Simulation summary

r²SCAN predicts that K4Ge4TaNb3O20 (space group P21) has a magnetic moment per formula unit of 0.00 μB.
r2SCAN+rVV10 gives Na4(BH4)3Br (space group I-42m) a magnetic moment per formula unit of 0.00 μB.
PBEsol predicts that HoNiSb2 (space group P4/nmm) (remark: 4f moments left out) has a magnetic moment per formula unit of 0.00 μB.
PBE predicts that LiLa3 (space group Pm-3m) has a magnetic moment per formula unit of 0.00 μB.